Computed values

Cd5TeSe4 in P3m1
functional: r²SCAN+rVV10
phonon free energy at 50 K: 20 meV per atom
phonon free energy at 100 K: 12 meV per atom
phonon free energy at 200 K: -17 meV per atom
phonon free energy at 298 K: -58 meV per atom
phonon free energy at 600 K: -227 meV per atom
phonon free energy at 1000 K: -511 meV per atom

Rb2K2BeAs2 in R-3m, no. 166
functional: r²SCAN+rVV10
phonon free energy at 50 K: 25 meV per atom
phonon free energy at 100 K: 17 meV per atom
phonon free energy at 200 K: -12 meV per atom
phonon free energy at 298 K: -52 meV per atom
phonon free energy at 600 K: -219 meV per atom
phonon free energy at 1000 K: -499 meV per atom

Rb2CdP2O7 in P21/c
functional: r2SCAN meta-GGA
phonon free energy at 50 K: 77 meV per atom
phonon free energy at 100 K: 73 meV per atom
phonon free energy at 200 K: 59 meV per atom
phonon free energy at 298 K: 37 meV per atom
phonon free energy at 600 K: -62 meV per atom
phonon free energy at 1000 K: -247 meV per atom

Ba2Mg3H10 in C2/m, no. 12
functional: r2SCAN meta-GGA
phonon free energy at 50 K: 123 meV per atom
phonon free energy at 100 K: 121 meV per atom
phonon free energy at 200 K: 114 meV per atom
phonon free energy at 298 K: 103 meV per atom
phonon free energy at 600 K: 42 meV per atom
phonon free energy at 1000 K: -84 meV per atom

Cs2NaScP2 in Ibam, no. 72
functional: r²SCAN+rVV10
phonon free energy at 50 K: 27 meV per atom
phonon free energy at 100 K: 21 meV per atom
phonon free energy at 200 K: -3 meV per atom
phonon free energy at 298 K: -38 meV per atom
phonon free energy at 600 K: -189 meV per atom
phonon free energy at 1000 K: -448 meV per atom

LaMg3As3 in R-3, no. 148
functional: r²SCAN+rVV10
phonon free energy at 50 K: 33 meV per atom
phonon free energy at 100 K: 29 meV per atom
phonon free energy at 200 K: 12 meV per atom
phonon free energy at 298 K: -17 meV per atom
phonon free energy at 600 K: -146 meV per atom
phonon free energy at 1000 K: -378 meV per atom

sulvanite-type copper tantalum selenide
functional: r2SCAN meta-GGA
phonon free energy at 50 K: 27 meV per atom
phonon free energy at 100 K: 23 meV per atom
phonon free energy at 200 K: 1 meV per atom
phonon free energy at 298 K: -32 meV per atom
phonon free energy at 600 K: -176 meV per atom
phonon free energy at 1000 K: -427 meV per atom

lanthanum fluorosulfide in P6_3/mmc, no. 194
functional: r2SCAN meta-GGA
phonon free energy at 50 K: 37 meV per atom
phonon free energy at 100 K: 34 meV per atom
phonon free energy at 200 K: 17 meV per atom
phonon free energy at 298 K: -9 meV per atom
phonon free energy at 600 K: -132 meV per atom
phonon free energy at 1000 K: -354 meV per atom